When monoclinic Ba2Sc2O5 (space group C2/m) is calculated with rigid-ion Morse (force field), the volume is 17 Å³/atom.